First-principles data

When As₂K₂Si [Ibam] (at T = 300 K) is calculated with r2SCAN+rVV10, the third-order force as a percentage of the second-order force for classical thermal displacements is 21, the percent of heat-carrying phonon scattering due to four-phonon processes is 11 and the percentage contribution of tunneling to thermal conductivity is 6.
We ran r2SCAN meta-GGA on Mg₂O₄Sn [Pbam] (at T = 300 K) and found that its third-order force as a percentage of the second-order force for classical thermal displacements is 14, its percent of heat-carrying phonon scattering due to four-phonon processes is 7 and its percentage contribution of tunneling to thermal conductivity is 4.
When langasite-type Fe₃NbO₁₄Si₂Sr₃ (at T = 300 K) is calculated with r2SCAN+U, the third-order force as a percentage of the second-order force for classical thermal displacements is 16, the percent of heat-carrying phonon scattering due to four-phonon processes is 18 and the percentage contribution of tunneling to thermal conductivity is 46.
We ran r2SCAN meta-GGA on Nb5N6 [P63/mcm] (at 600 K) and found that its third-order force as a percentage of the second-order force for classical thermal displacements is 17, its percent of heat-carrying phonon scattering due to four-phonon processes is 20 and its percentage contribution of tunneling to thermal conductivity is 7.
We ran r2SCAN meta-GGA on Ti2Rh [I4/mmm] (at 600 K) and found that its third-order force as a percentage of the second-order force for classical thermal displacements is 14, its percent of heat-carrying phonon scattering due to four-phonon processes is 9 and its percentage contribution of tunneling to thermal conductivity is 1.
When Mg3HgO4 [Cmmm] (at 300 K) is calculated with r2SCAN meta-GGA, the third-order force as a percentage of the second-order force for classical thermal displacements is 16, the percent of heat-carrying phonon scattering due to four-phonon processes is 13 and the percentage contribution of tunneling to thermal conductivity is 19.
We ran r2SCAN meta-GGA on KO₂Tl [R-3m] (at T = 300 K) and found that its third-order force as a percentage of the second-order force for classical thermal displacements is 23, its percent of heat-carrying phonon scattering due to four-phonon processes is 7 and its percentage contribution of tunneling to thermal conductivity is 5.
We ran r2SCAN meta-GGA on CaCuO₇P₂ [P2₁/c] (at T = 300 K) and found that its third-order force as a percentage of the second-order force for classical thermal displacements is 14, its percent of heat-carrying phonon scattering due to four-phonon processes is 6 and its percentage contribution of tunneling to thermal conductivity is 18.
When CuKS₄Y₂ [Cmcm] (at T = 600 K) is calculated with r2SCAN meta-GGA, the third-order force as a percentage of the second-order force for classical thermal displacements is 29, the percent of heat-carrying phonon scattering due to four-phonon processes is 21 and the percentage contribution of tunneling to thermal conductivity is 15.
When MnSiO3 [P21/c] (at 300 K) is calculated with r2SCAN+U, the third-order force as a percentage of the second-order force for classical thermal displacements is 14, the percent of heat-carrying phonon scattering due to four-phonon processes is 10 and the percentage contribution of tunneling to thermal conductivity is 18.
We ran r2SCAN+U on MgMnO₂ [R-3m] (at T = 300 K) and found that its third-order force as a percentage of the second-order force for classical thermal displacements is 15, its percent of heat-carrying phonon scattering due to four-phonon processes is 8 and its percentage contribution of tunneling to thermal conductivity is 3.
When Ca₃InN₃ [Cmcm] (at T = 300 K) is calculated with r2SCAN meta-GGA, the third-order force as a percentage of the second-order force for classical thermal displacements is 17, the percent of heat-carrying phonon scattering due to four-phonon processes is 7 and the percentage contribution of tunneling to thermal conductivity is 6.
We ran r2SCAN meta-GGA on H₃NaNi [Pm-3m] (at T = 300 K) and found that its third-order force as a percentage of the second-order force for classical thermal displacements is 21, its percent of heat-carrying phonon scattering due to four-phonon processes is 11 and its percentage contribution of tunneling to thermal conductivity is 1.
When Fe₃O₁₀P₂ [P2₁/c] (at T = 600 K) is calculated with r2SCAN+U, the third-order force as a percentage of the second-order force for classical thermal displacements is 21, the percent of heat-carrying phonon scattering due to four-phonon processes is 29 and the percentage contribution of tunneling to thermal conductivity is 43.
We ran r2SCAN+rVV10 on AsIn₄P₃ [P-43m] (at T = 300 K) and found that its third-order force as a percentage of the second-order force for classical thermal displacements is 18, its percent of heat-carrying phonon scattering due to four-phonon processes is 29 and its percentage contribution of tunneling to thermal conductivity is 0.00.
When In₃PS₃ [Pmn2₁] (at T = 300 K) is calculated with r2SCAN+rVV10, the third-order force as a percentage of the second-order force for classical thermal displacements is 19, the percent of heat-carrying phonon scattering due to four-phonon processes is 30 and the percentage contribution of tunneling to thermal conductivity is 3.
We ran r2SCAN+U on NiO₆P₂ [C2/c] (at T = 600 K) and found that its third-order force as a percentage of the second-order force for classical thermal displacements is 17, its percent of heat-carrying phonon scattering due to four-phonon processes is 22 and its percentage contribution of tunneling to thermal conductivity is 14.
When Al₂BeN₄Si [I-42m] (at T = 300 K) is calculated with r2SCAN meta-GGA, the third-order force as a percentage of the second-order force for classical thermal displacements is 11, the percent of heat-carrying phonon scattering due to four-phonon processes is 2 and the percentage contribution of tunneling to thermal conductivity is 0.00.
We ran r2SCAN meta-GGA on Ba₄HfO₆ [R-3c] (at T = 300 K) and found that its third-order force as a percentage of the second-order force for classical thermal displacements is 17, its percent of heat-carrying phonon scattering due to four-phonon processes is 8 and its percentage contribution of tunneling to thermal conductivity is 16.
When LiSbSr [Pnma] (at T = 600 K) is calculated with r2SCAN+rVV10, the third-order force as a percentage of the second-order force for classical thermal displacements is 26, the percent of heat-carrying phonon scattering due to four-phonon processes is 28 and the percentage contribution of tunneling to thermal conductivity is 10.
We ran r2SCAN+rVV10 on Br₆Ca₂Sn [P-31m] (at T = 300 K) and found that its third-order force as a percentage of the second-order force for classical thermal displacements is 26, its percent of heat-carrying phonon scattering due to four-phonon processes is 18 and its percentage contribution of tunneling to thermal conductivity is 14.
When orthorhombic Gd₂O₅Ti (at T = 600 K) is calculated with r2SCAN meta-GGA, the third-order force as a percentage of the second-order force for classical thermal displacements is 20, the percent of heat-carrying phonon scattering due to four-phonon processes is 7 and the percentage contribution of tunneling to thermal conductivity is 20.
When CuMg2GaS4 [I-42m] (at 300 K) is calculated with r2SCAN meta-GGA, the third-order force as a percentage of the second-order force for classical thermal displacements is 20, the percent of heat-carrying phonon scattering due to four-phonon processes is 13 and the percentage contribution of tunneling to thermal conductivity is 3.
When KAlP4O12 [C2/m] (at 300 K) is calculated with r2SCAN meta-GGA, the third-order force as a percentage of the second-order force for classical thermal displacements is 12.